Computed values

| Crystal | Space group | Method | Remark | Result |
|---|---|---|---|---|
| NdN | Fm-3m | revTPSS | - | cell volume V (Z = 4) 135.9 Å³ |
| trigonal SnSiO4 | P321 | rigid-ion Morse (force field) | - | cell volume 243.0 Å³; number of formula units Z 2 |
| tetragonal Rh3Be5 | I4/mmm | DFT-PBE | - | unit cell volume 163.5 Å³; number of formula units Z 2; volume per atom 10.22 Å³ |
| LaInS2 | R-3m | PET-MAD-S 1.6 (machine-learned potential) | - | unit cell volume (hexagonal axes) 405.3 Å³; number of atoms in the cell 12; volume per atom 33.78 Å³ |
| monoclinic Mg2SnI6 | C2/m | r²SCAN+rVV10 | - | unit-cell volume 662.4 Å³; number of formula units Z 2 |
| tetragonal FePb2Sb | I4/mmm | r²SCAN+rVV10 | - | unit cell volume 408.3 Å³; number of formula units Z 4 |
| Sr4RuO6 | R-3c | DFT-PBEsol | - | conventional cell volume (hexagonal axes) 952.1 Å³; number of formula units Z 6; volume per atom 14.43 Å³ |
| BaPbMnO4 | I4mm | DFT-PBEsol | doubtful: it relaxed to a cell whose proportions differ from the given one's by over 8% | cell volume V 191.9 Å³; number of formula units Z 2; volume per atom 13.71 Å³ |